Calculations on ScTl2B (space group R-3m, no. 166) (spin-unpolarized) with r2SCAN yield a ρ of 9.45 g/cm^3, a crystal binding energy relative to isolated atoms of 3.94 eV/atom and an electronic density of states at the Fermi level N(E_F) of 0.517 per eV per atom.
With r²SCAN+rVV10, we obtain for Ba2Pt (space group Pnma) a ρ of 7.41 g/cm^3, an energy above the convex hull of competing phases of 71 meV/atom, a crystal binding energy relative to isolated atoms of 4.12 eV/atom and an electronic density of states at the Fermi level N(E_F) of 0.91 per eV per atom.
Calculations on delafossite AgGaO2 (space group R-3m, no. 166) with r²SCAN+rVV10 yield a ρ of 7.35 g/cm^3, an energy above the convex hull of competing phases of -67 meV/atom and a crystal binding energy relative to isolated atoms of 4.44 eV/atom.
With r2SCAN, we obtain for Lu3AlO6 (space group R-3) a ρ of 8.71 g/cm^3, an energy above the convex hull of competing phases of 33 meV/atom and a crystal binding energy relative to isolated atoms of 7.07 eV/atom.
Calculations on GaGeSiSe glass (atomic ratio Ga:Ge:Si:Se = 13:22:9:56) with a learned potential yield a mass density of 4.317 g/cm^3, a number density of atoms of 36.211 atoms/nm³ and an average coordination number of 3.019.
Calculations on Bi2Ir2O7 pyrochlore with r2SCAN yield a ρ of 11.01 g/cm^3, an energy above the convex hull of competing phases of -9 meV/atom, a crystal binding energy relative to isolated atoms of 4.63 eV/atom and an electronic density of states at the Fermi level N(E_F) of 0.37 per eV per atom.
With r2SCAN, we obtain for Zn3Ti2N4 (space group P-4m2, no. 115) a ρ of 5.25 g/cm^3, an energy above the convex hull of competing phases of 44 meV/atom, a crystal binding energy relative to isolated atoms of 4.56 eV/atom and an electronic density of states at the Fermi level N(E_F) of 0.04 per eV per atom.
With PBEsol, we obtain for Cu2AuSn (space group Pmmn) a ρ of 11.92 g/cm^3, an energy above the convex hull of competing phases of 55 meV/atom and an electronic density of states at the Fermi level N(E_F) of 0.25 per eV per atom.
With r²SCAN+U+rVV10, we obtain for MnSnVO6 (space group Pca2_1, no. 29) a ρ of 5.62 g/cm^3 and an energy above the convex hull of competing phases of 68 meV/atom.
Calculations on Si23.9Zr8.9Al7.7O24.4N35.1 glass with r²SCAN+rVV10 (remark: a learned potential made the glass) yield a mass density of 3.660 g/cm^3, a Young modulus of 173.884 GPa, a mean cation coordination number of 4.488, an average bond distance of 1.871 Å and a ΔE_form of -1.976 eV/atom.
Calculations on ZnHfN (space group Pmma) with r2SCAN yield a ρ of 11.46 g/cm^3, an energy above the convex hull of competing phases of 64 meV/atom, a crystal binding energy relative to isolated atoms of 5.42 eV/atom and an electronic density of states at the Fermi level N(E_F) of 0.28 per eV per atom.
With r²SCAN+rVV10, we obtain for Zr2SnO6 (space group Pbcn, no. 60) a ρ of 6.07 g/cm^3, an energy above the convex hull of competing phases of 46 meV/atom and a crystal binding energy relative to isolated atoms of 6.75 eV/atom.
Calculations on Li3CuO2F2 (space group C2/m, no. 12) with r²SCAN+rVV10 yield a ρ of 3.76 g/cm^3, an energy above the convex hull of competing phases of 38 meV/atom and a crystal binding energy relative to isolated atoms of 4.27 eV/atom.
With r2SCAN, we obtain for ScMgAu2 (space group P4/mmm, no. 123) a ρ of 10.40 g/cm^3, an energy above the convex hull of competing phases of 31 meV/atom, a crystal binding energy relative to isolated atoms of 3.88 eV/atom and an electronic density of states at the Fermi level N(E_F) of 0.45 per eV per atom.
With r2SCAN, we obtain for Zn3Se2S (space group Cc, no. 9) a ρ of 4.94 g/cm^3, an energy above the convex hull of competing phases of 5 meV/atom and a crystal binding energy relative to isolated atoms of 2.96 eV/atom.
With r2SCAN, we obtain for Y2PtGa (space group P21/m) a ρ of 8.02 g/cm^3, an energy above the convex hull of competing phases of 28 meV/atom, a crystal binding energy relative to isolated atoms of 5.22 eV/atom and an electronic density of states at the Fermi level N(E_F) of 0.70 per eV per atom.
With r2SCAN, we obtain for CdPt3O7 (space group R-3, no. 148) a ρ of 9.09 g/cm^3, an energy above the convex hull of competing phases of 75 meV/atom and a crystal binding energy relative to isolated atoms of 4.16 eV/atom.
With r2SCAN, we obtain for Co4Ir5 (space group Immm, no. 71) a ρ of 17.15 g/cm^3, an energy above the convex hull of competing phases of 71 meV/atom, a crystal binding energy relative to isolated atoms of 5.99 eV/atom and an electronic density of states at the Fermi level N(E_F) of 1.04 per eV per atom.
Calculations on SrZn4Ge (space group P-6m2, no. 187) with r2SCAN yield a ρ of 6.14 g/cm^3, an energy above the convex hull of competing phases of 184 meV/atom, a crystal binding energy relative to isolated atoms of 2.11 eV/atom and an electronic density of states at the Fermi level N(E_F) of 0.27 per eV per atom.
With r²SCAN+rVV10, we obtain for Mn5S8 (space group C2/m, no. 12) a ρ of 3.81 g/cm^3, an energy above the convex hull of competing phases of 25 meV/atom, a crystal binding energy relative to isolated atoms of 4.09 eV/atom and an electronic density of states at the Fermi level N(E_F) of 0.36 per eV per atom.
Calculations on Ti3Nb2Mn5 (space group C2/m) with r2SCAN yield a ρ of 6.65 g/cm^3, a crystal binding energy relative to isolated atoms of 4.37 eV/atom and an electronic density of states at the Fermi level N(E_F) of 0.77 per eV per atom.
With PBEsol, we obtain for MoSbF6 (space group P-3) (remark: not the ground state) a ρ of 4.227 g/cm^3, an average nearest-neighbour interatomic distance of 2.091 Å, a unit cell dimension a of 5.543 Å and a c-axis lattice parameter of 14.69 Å.
With r²SCAN+rVV10, we obtain for KSnCl3 (space group P2_12_12_1, no. 19) a ρ of 3.01 g/cm^3 and a crystal binding energy relative to isolated atoms of 3.33 eV/atom.
Calculations on glassy FeCoB (atomic ratio Fe:Co:B = 75:7:18) with r2SCAN (remark: a learned potential made the glass) yield a mass density of 7.45 g/cm^3.
Calculations on Bi2HfO4S (space group Pc) with r²SCAN+rVV10 yield a ρ of 9.42 g/cm^3, an energy above the convex hull of competing phases of 33 meV/atom and a crystal binding energy relative to isolated atoms of 5.39 eV/atom.
Calculations on Sr2H2Te (space group I4/mmm, no. 139) with optB86b-vdW yield a ρ of 4.58 g/cm^3 and an energy above the convex hull of competing phases of -5 meV/atom.
Calculations on SnSe5 (space group P-1, no. 2) (spin-unpolarized) with r²SCAN+rVV10 yield a ρ of 5.46 g/cm^3 and a crystal binding energy relative to isolated atoms of 3.03 eV/atom.
Calculations on NiGeWO6 (space group P-42_1m, no. 113) with r²SCAN+U yield a ρ of 7.40 g/cm^3 and an energy above the convex hull of competing phases of 50 meV/atom.
Calculations on Ti2CuSn4 (space group P4/mbm, no. 127) with r2SCAN yield a ρ of 7.21 g/cm^3, an energy above the convex hull of competing phases of 83 meV/atom, a crystal binding energy relative to isolated atoms of 3.89 eV/atom and an electronic density of states at the Fermi level N(E_F) of 0.31 per eV per atom.
Calculations on Al18.6Si9.1Zr8.7O63.6 glass with r²SCAN+rVV10 (remark: a learned potential made the glass) yield a mass density of 3.52 g/cm^3.
Calculations on Mg2VSe4F (space group P-1) with r²SCAN+rVV10 yield a ρ of 4.54 g/cm^3, an energy above the convex hull of competing phases of 173 meV/atom and a crystal binding energy relative to isolated atoms of 3.97 eV/atom.
Calculations on Ti3PtN (space group R-3c) with r2SCAN yield a ρ of 8.60 g/cm^3, an energy above the convex hull of competing phases of -46 meV/atom, a crystal binding energy relative to isolated atoms of 6.26 eV/atom and an electronic density of states at the Fermi level N(E_F) of 0.54 per eV per atom.